With MACE-MPA-0 (machine-learned potential), we obtain for TiIr (space group Cmmm) a unit cell volume (Z = 4) of 119.5 Å³.
Calculations on Mg2HfSbO6 (space group R3) with rMS-RPBEl yield a volume of the unit cell (hexagonal axes) of 356.7 Å³, a number of atoms in the cell of 30 and a volume per atom of 11.89 Å³.
Calculations on AlI3 (space group P21/c) with PET-OMat (a learned potential that was trained on PBE), at its own relaxed structure and not DFT's yield a cell volume (Z = 4) of 877.3 Å³.
Calculations on Cs3Bi2Br9 perovskite with B3LYP yield a volume of the unit cell of 621.2 Å³ and a number of formula units Z of 1.
Calculations on RuNiSi4 (space group R-3m, rhombohedral) with PET-OMat-S (machine-learned potential) yield a cell volume (hexagonal axes) of 258.1 Å³ and a number of atoms in the cell of 18.
With r²SCAN, we obtain for HfNb2 (space group Fd-3m, cubic) a volume of the conventional unit cell of 473.4 Å³ and a number of atoms in the cell of 24.
With r²SCAN, we obtain for Sc2Ni2Si3 (space group Cmcm, orthorhombic) a cell volume V (Z = 4) of 409.9 Å³.
Calculations on Hf4CoSi (space group I422, tetragonal) with r²SCAN yield a unit cell volume (Z = 2) of 219.5 Å³.
With GGA-PBEsol, we obtain for Al5P2As3 (space group C2, monoclinic) a unit cell volume of 436.9 Å³ and a number of formula units Z of 2.
Calculations on Li2AgSO4F (space group P-42m, tetragonal) with SevenNet-l3i5 (machine-learned potential) yield a conventional cell volume (9 atoms) of 110.5 Å³.
Calculations on GeS (space group Fddd) with r²SCAN yield a cell volume of 689.0 Å³, a number of atoms in the cell of 32 and a volume per atom of 21.53 Å³.
Calculations on BaSrW2O8 (space group I-4) with PET-OMat-S (machine-learned potential) yield a unit cell volume of 396.5 Å³ and a number of formula units Z of 2.
Calculations on GaPb3 (space group Fm-3m) with GGA-PBE yield a conventional cell volume of 469.5 Å³ and a number of atoms in the cell of 16.
With MACE-MPA-0 (machine-learned potential), we obtain for Hf3NbO8 (space group P4/mmm, tetragonal) a conventional cell volume (Z = 1) of 129.9 Å³.
Calculations on Cs2Cr3H10 (space group C2/m) with r²SCAN yield a conventional cell volume (Z = 2) of 427.5 Å³ and a volume per atom of 14.25 Å³.
With GGA-PBEsol, we obtain for BaSrCa4P2As2 (space group I4mm) a cell volume V of 685.2 Å³ and a number of formula units Z of 2.
Calculations on BeSiS3 (space group C222_1, orthorhombic) with r²SCAN yield a volume of the unit cell of 364.2 Å³ and a number of formula units Z of 4.
With HSE06+D3, we obtain for Cu2Al2TeSe3 (space group Fmm2, orthorhombic) a unit cell volume of 710.4 Å³ and a number of formula units Z of 4.
With HSE, we obtain for BaGaAlO4 (space group C2, monoclinic) a cell volume of 431.5 Å³, a number of formula units Z of 4 and a volume per atom of 15.41 Å³.
With r²SCAN, we obtain for Mg4Cu2Zn (space group R-3m, rhombohedral) a unit-cell volume (hexagonal axes) of 367.7 Å³ and a number of formula units Z of 3.
With GGA-PBE, we obtain for InGaAl4Sb6 (space group P3m1, trigonal) a unit cell volume (12 atoms) of 374.1 Å³.
Calculations on ZrTi2Ga4 (space group I4/mmm, tetragonal) with GGA-PBEsol yield a cell volume V (14 atoms) of 226.7 Å³ and a volume per atom of 16.20 Å³.
Calculations on KAgTe (space group P-62m, hexagonal) with HSE yield a cell volume V (9 atoms) of 259.0 Å³.
Calculations on RuCoAl2 (space group Fm-3m) with r²SCAN yield a unit-cell volume (16 atoms) of 197.2 Å³.
Calculations on Sr2LuAlO5 (space group Ima2) with r²SCAN yield a unit cell volume of 523.8 Å³ and a number of atoms in the cell of 36.
Calculations on WMoS2Te2 (space group P-6m2) with r2SCAN+rVV10 yield a volume of the conventional unit cell of 129.4 Å³, a number of formula units Z of 1 and a volume per atom of 21.57 Å³.
Calculations on In2GaAlN4 (space group Pm, monoclinic) with GGA-PBE yield a cell volume V of 108.1 Å³ and a number of atoms in the cell of 8.
Calculations on HfMoZn4 (space group F-43m, cubic) with GGA-PBEsol yield a cell volume (24 atoms) of 347.5 Å³.
With HSE, we obtain for MgCd2STe2 (space group C2, monoclinic) (remark: doubtful) a unit-cell volume of 333.0 Å³ and a number of atoms in the cell of 12.
Calculations on CaAuCl (space group R-3m) with r²SCAN yield a unit cell volume (hexagonal axes, 18 atoms) of 488.7 Å³ and a volume per atom of 27.15 Å³.
With GGA-PBE, we obtain for Ga5AlN6 (space group Cm) a unit cell volume of 280.1 Å³, a number of atoms in the cell of 24 and a volume per atom of 11.67 Å³.
With r2SCAN+U+rVV10, we obtain for K3NaMn2Cl9 (space group P-3m1) a cell volume V (Z = 1) of 374.8 Å³.